Calculated properties

Compound & Symmetry & Theory & Total spin moment [μB/formula unit] \\
\hline
Ba2Mn3As3F & P4/nmm & r2SCAN+rVV10 & 0.00 \\